DFT results

Q: What does r²SCAN+U give for MgV2O4 (I41/a)?
A: The formation energy per atom is -2.70 eV per atom.

Q: What does r2SCAN meta-GGA give for Lu2WO6 (P2/c)?
A: The compression modulus is 180 GPa.